DFT results

| Formula | Symmetry | Theory | Result |
|---|---|---|---|
| K2Na2SSe | P4mm | r2SCAN | volume of the unit cell 163.8 Å³; number of formula units Z 1 |
| Ba4Sr2Gd2Co4O15 | Cc | r2SCAN+U | unit cell volume 1596 Å³; number of formula units Z 4; volume per atom 14.78 Å³ |
| D022 vanadium trialuminide | I4/mmm | rev-vdW-DF2 | unit cell volume 116.8 Å³; number of atoms in the cell 8 |
| ε-FeSi | P213 | vdW-DF2 | volume of the conventional unit cell (Z = 4) 93.52 Å³ |
| ordered Ga0.2Al0.8N | I-4 | LDA | unit-cell volume 208.2 Å³; number of atoms in the cell 20; volume per atom 10.41 Å³ |
| Al2InGa3N6 | P31m | PBEsol | volume of the conventional unit cell (Z = 1) 139.6 Å³ |
| Ba2Sr2SeTe3 | Cmmm | r2SCAN | unit cell volume 627.2 Å³; number of formula units Z 2 |
| AsTe | Fm-3m | r2SCAN | volume of the conventional unit cell 205.7 Å³; number of formula units Z 4; volume per atom 25.72 Å³ |
| L21 Ni2VAl | - | r2SCAN | volume of the unit cell (16 atoms) 189.9 Å³; volume per atom 11.87 Å³ |
| BaIn2Te4 | P4/nbm | HSE06 | volume of the unit cell (Z = 2) 538.4 Å³ |
| ThSi2-type yttrium disilicide | - | r2SCAN+rVV10 | volume of the unit cell 228.2 Å³; number of atoms in the cell 12; volume per atom 19.02 Å³ |
| KCu4S3 | P4/mmm | PBEsol | unit cell volume 133.8 Å³; number of atoms in the cell 8 |
| ScKF4 | P4/mmm | r2SCAN | unit cell volume 80.64 Å³; number of formula units Z 1; volume per atom 13.44 Å³ |
| Rb2KTlCl4 | P2/m | r2SCAN+rVV10 | unit cell volume 265.1 Å³; number of atoms in the cell 8 |
| MgIrIn2 | Cmcm | r2SCAN | unit cell volume 324.5 Å³; number of atoms in the cell 16 |
| Ba3S4I2 | C2/c | r2SCAN+rVV10 | unit-cell volume 1186 Å³; number of atoms in the cell 36 |
| ordered LaPdAl0.5In0.5Ga2 | Pmm2 | r2SCAN | unit cell volume (10 atoms) 208.1 Å³ |
| La2Au6Al | P-3m1 | PBEsol | unit-cell volume 188.5 Å³; number of atoms in the cell 9 |
| Mg2Pd3Pb | C2/m | HSE06 | unit cell volume 205.3 Å³; number of formula units Z 2 |
| La2MgPd | P4/mmm | r2SCAN | unit cell volume (Z = 1) 112.5 Å³; volume per atom 28.12 Å³ |
| Pt2Ni3Ge2Si3 | P3m1 | PBEsol | cell volume V 150.2 Å³; number of formula units Z 1; volume per atom 15.02 Å³ |
| TlAsCl4 | P2_1/c | r2SCAN+rVV10 | unit cell volume (Z = 4) 687.6 Å³ |
| Na5UO5 | C2/m | r2SCAN | unit cell volume 312.8 Å³; number of formula units Z 2 |
| BaCuScS3 | Cmcm | HSE06 | volume of the conventional unit cell 513.1 Å³; number of atoms in the cell 24 |